Simulation summary

AlAgI₄ (I4₁/a)
functional: r²SCAN, of the electrons alone, at long wavelengths
birefringence: 0.080
index of refraction: 2.008

cupric nitrate (Cu(NO₃)₂) (Cmce)
functional: r²SCAN+rVV10
formation energy from the elements: -0.36 eV/atom
experimental value: Cu(NO3)2 (orthorhombic): formation enthalpy = -302.9 kJ/mol, or -0.3488 eV/atom

Cu₂Ca₃S₂F₄ (R-3m)
functional: HSE06 hybrid DFT
calculated minimum direct band gap: 3.04 eV

Mg₂SrAs₂ (P-3m1), in the SrMg₂Sb₂ lattice
functional: r²SCAN0
calculated bandgap energy: 2.47 eV

PbMgBa (P4/nmm)
functional: r²SCAN+rVV10
magnetization M: 0.00 μ_B/atom

rock-salt lead(II) telluride
functional: r2SCAN meta-GGA
longitudinal sound speed in the polycrystalline material: 3.111 km/s
transverse acoustic velocity v_T in polycrystalline form: 1.817 km/s
Debye temperature from elastic constants: 183.5 K
experimental value: longitudinal speed of sound = 2910 m/s (rock-salt, ultrasonic), transverse speed of sound = 1610 m/s, or 1.61 km/s (300 K, ultrasonic pulse-echo), Debye temperature = 136 K (from elastic constants, ultrasonic wave velocity)

MoMnTbO₆ (C2/m)
functional: r²SCAN+U
formation energy from the elements: -2.45 eV/atom

FeRb₂F₅ (P4/mmm)
functional: r²SCAN+U
density: 3.49 g/cm3
ΔE vs. competing phases: 17 meV/atom

Cr₂LuKO₈ (I-4)
functional: r2SCAN meta-GGA
volume: 12.5 Å^3/atom

10^15.7 cm⁻³ Li-doped CuInSe₂ from growth at 640 °C, Cu share 0.8 and anion share 1
functional: HSE with 33% exact exchange
acceptor depth: 0.0386 eV
supersaturation of the dopant: -1.11 eV

In₂La (P6₃/mmc)
functional: r2SCAN meta-GGA
remark: doubtful
volume: 28.3 Å^3/atom

IrNiBa₂O₆ (Fm-3m)
functional: r2SCAN meta-GGA
formation energy from the elements: -1.92 eV/atom

arsenic pentachloride (AsCl₅) (R-3m)
functional: r²SCAN+D4
density: 2.31 g/cm3
ΔE vs. competing phases: 66 meV/atom

GaRh₃Sm₂ (R-3m)
functional: r2SCAN meta-GGA
density: 10.35 g/cm3
ΔE vs. competing phases: -38 meV/atom
N(E_F): 0.39 per eV per atom

TiHfBa₂O₆ (Fm-3m)
functional: DFT (PBEsol)
ε_∞: 5.57
frequency of the softest optical mode at the Brillouin-zone center: 117 cm^-1
highest optical phonon frequency for q → 0 including the nonanalytic term: 784 cm^-1
average frequency of the IR-active modes: 145 cm^-1

Pb₃SrF₈ (R-3m)
functional: PBE0
volume: 17.2 Å^3/atom

Zn₄CdS₅ (I-4m2)
functional: DFT (PBE)
hole effective mass (harmonic mean over directions): 0.361 m_0

potassium fluorochromate (KCrO₃F) (Cc)
functional: HSE06 hybrid DFT
calculated minimum direct band gap: 4.18 eV

GaNaSiS₄ (I-4)
functional: HSEsol
calculated minimum direct band gap: 3.94 eV
density: 2.50 g/cm3
ΔE vs. competing phases: 13 meV/atom

MnAu4 (I4/m)
functional: DFT (PBE)
bulk modulus B: 132 GPa

KLaS2 (R-3m)
functional: DFT (PBEsol)
minimum optical phonon frequency ω_min at the Γ point (imaginary modes negative): 95.59 cm^-1
κ_l,avg (300 K): 3.655 W/m·K
phonon thermal conductivity perpendicular to the c-axis at 300 K: 4.552 W/m·K
κ_L,c(300 K): 1.863 W/m·K
isotropic average of the lattice thermal conductivity tensor at 300 K in the absence of isotopic disorder: 3.674 W/m·K

ZnMgO₂ (P-4m2), biaxial ε_∥ = -1.6%, (100) plane
functional: r2SCAN meta-GGA
conduction-band effective mass: 0.30 m_0

Mg2PdIn (Fm-3m)
functional: DFT (PBE)
density: 5.87 g/cm3
ΔE vs. competing phases: 46 meV/atom
cohesive energy (E_coh): 2.62 eV/atom
N(E_F): 0.32 per eV per atom

Pb₂LiNa (R-3m)
functional: r²SCAN with spin-orbit coupling
E_inv (r2SCAN, negative for inverted bands): -2.42 eV

NbRb₃S₄ (I-43m)
functional: r²SCAN+D3
density: 3.12 g/cm3
ΔE vs. competing phases: 52 meV/atom

AlB2-type TiB2 (P6/mmm), at 5 GPa
functional: PET-OMAD-S (machine-learned potential)
remark: without LO-TO splitting
highest optical phonon frequency at Γ: 908 cm^-1

beta-zirconium diiodide
functional: r²SCAN+rVV10
density: 5.94 g/cm3
cohesive energy (E_coh): 4.01 eV/atom

KH₄ClF₄ (C2), gap: G0W0
functional: the Bethe-Salpeter equation (on r²SCAN's bands, from G0W0's gap)
calculated excitation energy of the lowest bright exciton (using the G0W0 quasiparticle gap): 8.71 eV

RuCoMgSc₅ (Cm)
functional: r2SCAN meta-GGA
largest atom-resolved magnetic moment: 0.86 μ_B
magnetic polarization J: 0.01 T
absolute spin polarisation at the Fermi level: 5 %
E(lowest non-FM order) − E(FM): 11 meV per magnetic atom

W3MoTcN3 (P3m1)
functional: r2SCAN meta-GGA
density: 14.31 g/cm3
cohesive energy (E_coh): 6.60 eV/atom
N(E_F): 0.32 per eV per atom

Ag₄Dy₃Ge₄ (Immm), (114)-oriented surface
functional: r2SCAN meta-GGA
specific surface energy: 1.19 J m⁻²

Ag₄Mg (I4/m)
functional: r2SCAN meta-GGA
density: 8.69 g/cm3
ΔE vs. competing phases: 2 meV/atom
cohesive energy (E_coh): 2.74 eV/atom
N(E_F): 0.27 per eV per atom